Computed values

According to r2SCAN, Ni4YAs2 in P4_2/mnm has a cell volume V (14 atoms) of 194.2 Å³.